NdCoSi2 (Cmcm) was studied in RPBE (remark: −1.56 eV and −1.21 eV on other faces), where its E$_{ads}$ of OH (RPBE) equals -0.80 eV.